DFT results

crystal & space group & method & direct absorption onset at α = 1 μm⁻¹ [eV] & calculated energy difference ΔE (absorption onset minus band gap) [eV] & direct absorption onset at α = 10 μm⁻¹ [eV] & linear absorption coefficient (direct transitions, 589 nm) [per μm] & ideal solar cell efficiency η (thickness L = 0.5 μm, direct absorption) [%] \\
\hline
Ba$_{2}$Ni(BO$_{3}$)$_{2}$ & No. 12 & r2SCAN+U shifted to the HSE06 gap & 5.44 & 0.26 & 5.89 & 0.00 & 0.0 \\